| compound | space group | system | theory | remark | result |
|---|---|---|---|---|---|
| Ni2Sc2O7 | Fd-3m | - | r²SCAN+U | - | high-frequency dielectric constant ε_∞ 10.4; lattice contribution to the static dielectric constant 10.8; refraction index 3.22; birefringence Δn 0.000; electronic zero-frequency reflectivity R(0) 0.276; electronic contribution to the polarizability 19.1 Å³ per formula unit |
| Au2MnGeSe4 | I-42m | - | PBEsol+DMFT | - | largest local d moment surviving at long times in the paramagnet 4.467 μB; largest instantaneous d-shell magnetic moment 4.512 μB |
| BaSrCo4P8 | P4/mmm | - | MACE-MPA-0 (machine-learned potential) | - | V/N 17.1 Å³ per atom |
| ZnIn2SnO6 | R3 | - | GW (G0W0@r²SCAN) | - | calculated electronic band gap 3.32 eV |
| NaAg2InBr6 | R3 | - | r²SCAN+rVV10 shifted to the HSE06 gap | - | calculated absorption onset relative to the band gap 0.60 eV; direct optical absorption onset E_onset at 10 μm⁻¹ 3.82 eV; coefficient of direct absorption for 589 nm light 0.00 per μm; η_max of an ideal 0.5 μm thick solar cell (direct transitions only) 4.8 % |
| Ba2BiNbO6 | C2/m | - | G0W0+BSE | - | 589 nm refractive index with excitonic contributions included 2.581 |
| C10H10Br4Cl2CuN2 | C2/c | - | r²SCAN+rVV10 | - | electric field gradient V_zz at N 1.92 ×10²¹ V/m²; EFG asymmetry (N) 0.76; magnitude of the N quadrupole coupling constant 0.947 MHz; highest zero-field quadrupole resonance frequency of the N nuclei 0.890 MHz; electric field gradient V_zz at Cu -15.3 ×10²¹ V/m²; EFG asymmetry (Cu) 0.01 |
| orthorhombic CaZrO3 | Pnma | Al on Zr's site | HSE | - | (1+/3+) transition level above the valence band 1.17 eV; (1+/3+) transition level below the conduction band 4.49 eV; (1-/1+) transition level above the valence band 1.23 eV; (1-/1+) transition level below the conduction band 4.43 eV |
| Er4Sb3 | I-43d | - | r²SCAN+rVV10 | - | average QTAIM atomic volume of Er 18.1 Å3; average QTAIM atomic volume of Sb 37.3 Å3 |
| Hf2Ni | I4/mcm | - | r²SCAN | - | volume-normalized absorption cross section of a small nanosphere in water (400–700 nm) 17 μm²/μm³; volume-normalized absorption cross section of a small nanosphere in water (700–1350 nm) 3.7 μm²/μm³ |
| Nb2CTeS | P3m1 | - | r²SCAN | - | phonon cutoff energy 73 meV |
| Zr2Fe3Si | P63/mmc | (0001) surface | r²SCAN | - | E_surf 2.48 J m⁻² |
| C26H16N6 | P-1 | - | r²SCAN+rVV10 | - | m*_DOS (electrons) 6.8 mₑ; effective density of states at the conduction band edge at 300 K 4.4e+20 per cm³; energy offset of the second conduction band from the first 0.89 eV; hole effective mass m_h* 6.5 mₑ; valence-band density-of-states effective mass 9.3 mₑ; valence band effective density of states N_v at 300 K 7.1e+20 per cm³ |
| Ag2CuAsO4 | P1 | - | r²SCAN | signs depend on the cell's orientation | piezoelectric constant e21 -0.29 C m⁻²; piezoelectric constant e22 0.12 C m⁻²; piezoelectric constant e23 0.08 C m⁻²; piezoelectric constant e24 0.01 C m⁻²; piezoelectric constant e25 0.28 C m⁻²; piezoelectric constant e26 -0.11 C m⁻² |
| Be8Sn8BiAs12P3 | C2 | (22-3) face | r²SCAN | may be polar | E_surf 0.85 J m⁻² |
| Ba2In3Ge2 | C2/m | - | r²SCAN | - | unscreened free-carrier plasma energy ħω_p 3.40 eV; unscreened plasma energy (minimum over polarisation directions) 3.12 eV; lowest volume plasmon energy E_p 10.81 eV; plasmonic figure of merit −ε′/ε″ at 633 nm 0.29; solar-weighted absorptance of an optically thick sample 37 %; light transmittance τ_v of a 10 nm layer 24 % |